Computed values

With r2SCAN+rVV10, we obtain for Ta₃AlTe₆ in Pnma, #62 a strain ε of the layer when freed from the bulk of 0.0 %, a bulk layer spacing d of 7.05 angstrom and a shortest interlayer contact of 3.95 angstrom.

Calculations on La2N in R-3m with r2SCAN+rVV10 yield a strain ε of the layer when freed from the bulk of -1.9 %, a bulk layer spacing d of 6.54 angstrom and a shortest interlayer contact of 4.29 angstrom.

With r2SCAN+rVV10, we obtain for AgSb₂Te₄ in R-3m, #166 a strain ε of the layer when freed from the bulk of -0.1 %, a bulk layer spacing d of 13.54 angstrom and a shortest interlayer contact of 3.83 angstrom.